Computed values

Fr4CuBr3 (space group Cmmm) was studied in r²SCAN, where its conventional cell volume equals 833.1 Å³, its number of formula units Z equals 2 and its volume per atom equals 52.07 Å³.
Within PET-OMat-S (machine-learned potential), wurtzite CdTe is found to have a conventional cell volume (Z = 2) of 145.5 Å³ and a volume per atom of 36.37 Å³.
Within r2SCAN+U, MgFe₂(PO₄)₂ (space group C2/c, #15) is found to have a conventional cell volume of 1195 Å³ and a number of formula units Z of 8.
GaF3 (space group Cmcm) was studied in r²SCAN, where its conventional cell volume (48 atoms) equals 646.6 Å³.
PdNi₃Ge₂Si₂ (space group Pm, #6) was studied in PBE, where its conventional cell volume (8 atoms) equals 109.9 Å³.
Within r²SCAN, AgMgAsS₃ (space group P2₁3, #198) is found to have a conventional cell volume of 533.8 Å³ and a number of formula units Z of 4.
HfFe₅ (space group Cmmm, #65) was studied in HSE06, where its conventional cell volume equals 170.1 Å³ and its number of formula units Z equals 2.
orthorhombic NdFeO₃ was studied in r²SCAN, where its conventional cell volume equals 237.0 Å³, its number of atoms in the cell equals 20 and its volume per atom equals 11.85 Å³.
Within r2SCAN+rVV10, ZrTiNbN3 (space group P3m1) is found to have a conventional cell volume of 64.88 Å³ and a number of atoms in the cell of 6.
Au₃SbO₄ (space group I4̄2m, #121) was studied in r²SCAN, where its conventional cell volume equals 271.4 Å³, its number of formula units Z equals 2 and its volume per atom equals 16.96 Å³.
Li₂LaYTe₄ (space group P2/m, #10) was studied in PBEsol, where its conventional cell volume equals 231.1 Å³ and its number of atoms in the cell equals 8.
La₂CoTiO₆ (space group Fm3̄m, #225) was studied in SevenNet-l3i5 (machine-learned potential), where its conventional cell volume equals 491.7 Å³ and its number of formula units Z equals 4.